According to r2SCAN, Ba2Ag(PO4)2 (C2/m) has a C11 of 105 GPa, a C12 of 49.0 GPa, a C13 of 38.7 GPa, a C22 of 127 GPa, a C23 of 27.7 GPa and a C33 of 102 GPa. According to r2SCAN, cubic MgPd₂Ga (Fm3̄m) has a C11 of 151 GPa, a C12 of 127 GPa and a C44 of 69.0 GPa. At the r2SCAN level, hexagonal Y₃IrGa₃Ge₂ (P6̄2m) shows a C11 of 156 GPa, a C12 of 59.9 GPa, a C13 of 65.5 GPa, a C33 of 209 GPa and a C44 of 88.7 GPa. According to r2SCAN, Ca5AgO6 (C2/m) has a C11 of 187 GPa, a C12 of 69.3 GPa, a C13 of 66.6 GPa, a C22 of 223 GPa, a C23 of 75.6 GPa and a C33 of 206 GPa. According to r2SCAN+rVV10, BaSr2As4 (Fdd2) has a C44 of 21.7 GPa, a C55 of 20.3 GPa and a C66 of 27.8 GPa. According to r2SCAN, triclinic Ti(IO₃)₄ (P1̄) has a C44 of 23.2 GPa, a C55 of 19.7 GPa, a C66 of 25.6 GPa, a C14 of -7.9 GPa, a C15 of -0.2 GPa and a C16 of 3.9 GPa. At the r2SCAN level, SmBS3 (Pna21) shows a C44 of 42.9 GPa, a C55 of 39.8 GPa and a C66 of 33.4 GPa. According to r2SCAN, orthorhombic Sc₂Zn₃Al₃ (Amm2) has a C44 of 37.9 GPa, a C55 of 42.2 GPa and a C66 of 48.2 GPa. At the r2SCAN+rVV10 level, monoclinic CrTa₂S₆ (C2/m) shows a C11 of 46.9 GPa, a C12 of 19.5 GPa, a C13 of 41.9 GPa, a C22 of 166 GPa, a C23 of 21.2 GPa and a C33 of 70.1 GPa. At the r2SCAN+U level, orthorhombic FePd₃O₆ (Cmmm) shows a C44 of 29.5 GPa, a C55 of 63.4 GPa and a C66 of 105 GPa. According to r2SCAN+rVV10, triclinic C₉H₇ClF₃NO₄S (P1̄) has a C44 of 9.9 GPa, a C55 of 6.2 GPa, a C66 of 6.9 GPa, a C14 of 4.9 GPa, a C15 of 2.1 GPa and a C16 of 4.1 GPa. According to r2SCAN+rVV10, monoclinic C₄H₁₄Cl₂NO₈Sm (P2₁) has a C46 of -2.0 GPa. At the r2SCAN level, orthorhombic SrGa₂B₂O₇ (Cmcm) shows a C11 of 182 GPa, a C12 of 92.9 GPa, a C13 of 37.6 GPa, a C22 of 175 GPa, a C23 of 50.5 GPa and a C33 of 134 GPa. According to r2SCAN, monoclinic Cu₂C₅NH₄SBr (Pc) has a C46 of -4.8 GPa. At the r2SCAN level, monoclinic Hf₂Ti₂N₃ (C2/m) shows a C11 of 385 GPa, a C12 of 160 GPa, a C13 of 169 GPa, a C22 of 440 GPa, a C23 of 95.1 GPa and a C33 of 412 GPa. At the r2SCAN level, hexagonal TiMnGe (P6̄2m) shows a C11 of 210 GPa, a C12 of 53.9 GPa, a C13 of 82.8 GPa, a C33 of 170 GPa and a C44 of 93.3 GPa. At the r2SCAN level, hexagonal InNb₃S₆ (P6₃/mcm) shows a C11 of 178 GPa, a C12 of 47.0 GPa, a C13 of 20.6 GPa, a C33 of 27.7 GPa and a C44 of 26.4 GPa. At the r2SCAN level, tetragonal Sc₄Co₃Zn (P4/mmm) shows a C11 of 165 GPa, a C12 of 42.9 GPa, a C13 of 53.9 GPa, a C33 of 147 GPa, a C44 of 60.9 GPa and a C66 of 55.3 GPa. According to r2SCAN, Ba5HfN4F2 (Amm2) has a C11 of 93.8 GPa, a C12 of 46.0 GPa, a C13 of 37.8 GPa, a C22 of 78.8 GPa, a C23 of 40.4 GPa and a C33 of 118 GPa. According to r2SCAN, monoclinic Ti(SeO₃)₂ (P2₁/c) has a C11 of 109 GPa, a C12 of 40.8 GPa, a C13 of 26.1 GPa, a C22 of 118 GPa, a C23 of 50.5 GPa and a C33 of 58.5 GPa. According to r2SCAN, orthorhombic YCoAl₄ (Cmcm) has a C11 of 198 GPa, a C12 of 42.3 GPa, a C13 of 76.5 GPa, a C22 of 188 GPa, a C23 of 59.9 GPa and a C33 of 156 GPa. At the r2SCAN level, monoclinic Sc₂V₂C₃ (C2/m) shows a C44 of 135 GPa, a C55 of 124 GPa, a C66 of 138 GPa, a C15 of 38.6 GPa, a C25 of -4.4 GPa and a C35 of 42.7 GPa. According to r2SCAN, Sc8C5 (C2/m) has a C44 of 65.0 GPa, a C55 of 26.7 GPa, a C66 of 25.2 GPa, a C15 of -0.2 GPa, a C25 of -3.2 GPa and a C35 of 7.2 GPa. At the r2SCAN level, Zr3Au2Zn4 (C2/m) shows a C44 of 51.2 GPa, a C55 of 53.6 GPa, a C66 of 65.2 GPa, a C15 of -26.7 GPa, a C25 of 1.3 GPa and a C35 of -19.2 GPa.